Ir1 O12 Sc6 in R-3
functional: DFT (r2SCAN)
S_vib(50 K): 13 J/(mol K)
S_vib(100 K): 63 J/(mol K)
S_vib(200 K): 198 J/(mol K)
S_vib(298 K): 325 J/(mol K)
S_vib(600 K): 608 J/(mol K)
S_vib(1000 K): 838 J/(mol K)

a-(La2O3)0.802(Ta2O5)0.085(HfO2)0.113
functional: r2SCAN+rVV10
remark: a learned potential made the glass
vibrational entropy at 300 K: 3.12 k_B per atom
zero-point energy: 51.3 meV/atom

P4 Sn3 in C2/m
functional: DFT (r2SCAN)
energy above the convex hull: 88 meV/atom
cohesive energy of the solid: 3.29 eV atom⁻¹
D(EF): 0.27 per eV per atom
unrenormalized Sommerfeld coefficient γ0: 4.48 mJ/(mol K²)
mass per unit volume: 4.95 g/cm3
E_form (SOC): 0.046 eV atom⁻¹

Mo2 Nb1 Ti1 in P4/mmm
functional: DFT (r2SCAN)
energy above the convex hull: 56 meV/atom
cohesive energy of the solid: 5.66 eV atom⁻¹
D(EF): 1.33 per eV per atom
unrenormalized Sommerfeld coefficient γ0: 12.56 mJ/(mol K²)
mass per unit volume: 8.53 g/cm3

(0001) Al4 Cu2 Fe1 surface in R-3m, 19.7 Å film
functional: PBEsol+DMFT
Sommerfeld constant: 15.421 mJ/(mol K²)

HgC3NH4Cl2 in P-1
functional: r2SCAN+rVV10
S_vib(50 K): 41 J/(mol K)
S_vib(100 K): 90 J/(mol K)
S_vib(200 K): 162 J/(mol K)
S_vib(298 K): 213 J/(mol K)
S_vib(600 K): 328 J/(mol K)
S_vib(1000 K): 434 J/(mol K)

Ba5 I4 Sb1 in I4/m
functional: a learned potential, harmonic, on a structure that the potential relaxed and DFT didn't
upper-to-lower edge frequency ratio of the lowest phonon band gap (machine-learning potential, 1 if no gap): 1
ZPE (MLIP): 14.6 meV/atom
vibrational entropy at 298 K from a machine-learning potential: 519 J/(mol K)

Cr1 O5 Ta1 in Pnma
functional: r2SCAN+U
energy above the convex hull: 74 meV/atom
D(EF): 0.16 per eV per atom
unrenormalized Sommerfeld coefficient γ0: 2.59 mJ/(mol K²)
mass per unit volume: 4.57 g/cm3
E_form (SOC): -2.418 eV atom⁻¹

Hf2 S5 Se1 V1 in Cm
functional: PBEsol+DMFT
Sommerfeld constant: 43.425 mJ/(mol K²)

F3 P1 S4 Sn3 in R3
functional: DFT (r2SCAN)
S_vib(50 K): 67 J/(mol K)
S_vib(100 K): 152 J/(mol K)
S_vib(200 K): 283 J/(mol K)
S_vib(298 K): 376 J/(mol K)
S_vib(600 K): 556 J/(mol K)
S_vib(1000 K): 693 J/(mol K)

Hf3Co8Pd in R3m
functional: DFT (r2SCAN)
energy above the convex hull: 36 meV/atom
cohesive energy of the solid: 5.36 eV atom⁻¹
D(EF): 0.83 per eV per atom
unrenormalized Sommerfeld coefficient γ0: 23.6 mJ/(mol K²)
mass per unit volume: 11.56 g/cm3
E_form (SOC): -0.279 eV atom⁻¹

Ca2Pd3Al5 in Ibam
functional: DFT (r2SCAN)
energy above the convex hull: 63 meV/atom
cohesive energy of the solid: 4.15 eV atom⁻¹
D(EF): 0.41 per eV per atom
unrenormalized Sommerfeld coefficient γ0: 9.7 mJ/(mol K²)
mass per unit volume: 4.71 g/cm3

Ni1 S8 V4 in P63/mmc
functional: DFT (r2SCAN)
energy above the convex hull: 39 meV/atom
cohesive energy of the solid: 4.63 eV atom⁻¹
D(EF): 0.12 per eV per atom
unrenormalized Sommerfeld coefficient γ0: 3.6 mJ/(mol K²)
mass per unit volume: 4.07 g/cm3

Zr3NbZn2 in P4/mmm
functional: DFT (r2SCAN)
energy above the convex hull: 44 meV/atom
cohesive energy of the solid: 4.58 eV atom⁻¹
D(EF): 0.88 per eV per atom
unrenormalized Sommerfeld coefficient γ0: 12.48 mJ/(mol K²)
mass per unit volume: 7.20 g/cm3

Au2ZnIn2 in Pmmn
functional: DFT (r2SCAN)
energy above the convex hull: 55 meV/atom
cohesive energy of the solid: 2.85 eV atom⁻¹
D(EF): 0.27 per eV per atom
unrenormalized Sommerfeld coefficient γ0: 3.25 mJ/(mol K²)
mass per unit volume: 11.2 g/cm3
E_form (SOC): -0.237 eV atom⁻¹

Ba1 Ir1 Mg1 in P4/nmm
functional: DFT (r2SCAN)
energy above the convex hull: 61 meV/atom
cohesive energy of the solid: 3.88 eV atom⁻¹
D(EF): 0.53 per eV per atom
unrenormalized Sommerfeld coefficient γ0: 3.75 mJ/(mol K²)
mass per unit volume: 7.73 g/cm3
E_form (SOC): -0.220 eV atom⁻¹

N1 P1 Ti2 in P63/mmc
functional: PBEsol+DMFT
Sommerfeld constant: 2.180 mJ/(mol K²)

La3Zn2In3 in Immm
functional: DFT (r2SCAN)
energy above the convex hull: 80 meV/atom
cohesive energy of the solid: 3.28 eV atom⁻¹
D(EF): 0.47 per eV per atom
unrenormalized Sommerfeld coefficient γ0: 8.88 mJ/(mol K²)
mass per unit volume: 7.04 g/cm3

Se1 Te1 in C2
functional: PET-OMAD-S (machine-learned potential)
average linear CTE at 300 K: 13.84 ppm/K
average Grüneisen parameter at 300 K: 0.856
constant-pressure heat capacity at 300 K: 49.08 J/(mol K)
S_298.15: 87.24 J/(mol K)

Fe2 Mn1 N1 Ti3 in F-43m, double counting: fixed, bands: pbesol, kelvin: 600
functional: PBEsol+DMFT at 600 K with a fixed double counting
magnetic-ion share of the DMFT DOS at the gap edge where that share is smaller (0 if gapless or if a wide band sets the gap): 0.00 %
electronic heat capacity coefficient by DMFT: 66.5 mJ/(mol K²)

Ca1 Ni1 Y1 in Cmcm
functional: DFT (r2SCAN)
energy above the convex hull: 26 meV/atom
cohesive energy of the solid: 3.84 eV atom⁻¹
D(EF): 0.71 per eV per atom
unrenormalized Sommerfeld coefficient γ0: 5.04 mJ/(mol K²)
mass per unit volume: 3.82 g/cm3

La2Rh2Ge3 in Cmcm
functional: DFT (r2SCAN)
energy above the convex hull: 108 meV/atom
cohesive energy of the solid: 5.21 eV atom⁻¹
D(EF): 0.53 per eV per atom
unrenormalized Sommerfeld coefficient γ0: 8.68 mJ/(mol K²)
mass per unit volume: 8.10 g/cm3

Al1 O6 V2 in C2/m, on the lattice of V2InO6
functional: PBEsol+DMFT
Sommerfeld constant: 36.900 mJ/(mol K²)

Hf4 S6 Se4 V1 in P3m1, on the lattice of Hf4ZrS6Se4
functional: PBEsol+DMFT
Sommerfeld constant: 88.75 mJ/(mol K²)